First-principles data

In2Ga2Al3Sb7 in R3m, No. 160; r²SCAN; computed minimum direct band gap: 0.207 eV
MgLa2Ge2 in P4/mbm, neutral La interstitial, 30-atom cell, from the pure elements; r²SCAN; E_f: 2.9 eV
La4As2O4S5 in P1, electrons; HSE06+SOC; thermoelectric power at 600 K and a carrier density of 1e+18 cm⁻³: -726 μV/K; thermoelectric power at 600 K and a carrier density of 1e+19 cm⁻³: -527 μV/K; thermoelectric power at 600 K and a carrier density of 1e+20 cm⁻³: -329 μV/K; thermoelectric power at 600 K and a carrier density of 1e+21 cm⁻³: -129 μV/K
amorphous ZrO2, C on O's site, mean over sites; HSE06 (remark: this method failed its lab check; a learned potential made the glass); (2+/1+) double donor level above the valence band: 3.09 eV; (2+/1+) double donor level below the conduction band: 2.12 eV; (1+/0) donor level above the valence band: 3.18 eV; donor ionization energy (1+/0): 2.02 eV; (1-/2-) double acceptor level above the valence band: 2.97 eV; (1-/2-) double acceptor level below the conduction band: 2.24 eV